Computed values

According to r2SCAN+rVV10, La6PSe2S3 (space group C2/m) (remark: metallic, and in good metals electrons carry most of the heat) has a bulk-to-shear modulus ratio of 1.90, a longitudinal sound velocity v_L of 4.88 km/s, a speed of sound (transverse waves) of 2.72 km/s, an average elastic wave velocity v_m of 3.03 km/s, a characteristic Debye temperature Θ of 302 K and an amorphous limit of the lattice thermal conductivity of 0.65 W m-1 K-1.
According to r2SCAN, Ba2InTeO6 (space group Fm-3m) (remark: metallic, and in good metals electrons carry most of the heat) has a bulk-to-shear modulus ratio of 1.77, a longitudinal sound velocity v_L of 5.93 km/s, a speed of sound (transverse waves) of 3.36 km/s, an average elastic wave velocity v_m of 3.74 km/s, a characteristic Debye temperature Θ of 453 K and an amorphous limit of the lattice thermal conductivity of 1.2 W m-1 K-1.
At the r2SCAN level, Pd5Cu5B2 (space group F-43m) (remark: metallic, and in good metals electrons carry most of the heat) shows a bulk-to-shear modulus ratio of 3.12, a longitudinal sound velocity v_L of 5.20 km/s, a speed of sound (transverse waves) of 2.46 km/s, an average elastic wave velocity v_m of 2.77 km/s, a characteristic Debye temperature Θ of 359 K and an amorphous limit of the lattice thermal conductivity of 1.1 W m-1 K-1.
According to r2SCAN, Sn(SeO3)2 (space group Pa-3) has a bulk-to-shear modulus ratio of 1.57, a longitudinal sound velocity v_L of 4.13 km/s, a speed of sound (transverse waves) of 2.42 km/s, an average elastic wave velocity v_m of 2.69 km/s, a characteristic Debye temperature Θ of 321 K and an amorphous limit of the lattice thermal conductivity of 0.80 W m-1 K-1.